Formula, Symmetry, Method, ΔHf [eV atom⁻¹]
In6Rh4Ca, #121, r2SCAN meta-GGA, -0.45
LaAl2SiSn, #156, DFT (PBEsol), -0.34